* PbZr3O7 (space group P21/m, No. 11), n-type conduction: HSE06 + spin-orbit coupling highest power factor normalised by the relaxation time at 300 K 4.2 ×10¹⁰ W/(m K² s), highest power factor normalised by the relaxation time at 600 K 8.3 ×10¹⁰ W/(m K² s), highest power factor normalised by the relaxation time at 900 K 11 ×10¹⁰ W/(m K² s)
* Zn2In2GaGe (space group P1, No. 1), (001) in-plane biaxial strain of +1.6%: DFT (r2SCAN) density of electronic states g(E) within roughly 0.2 eV on either side of the Fermi level 0.320 states/eV per atom, strain energy 3.394 meV atom⁻¹, half-trace of the in-plane stress tensor (compression negative) 1.657 GPa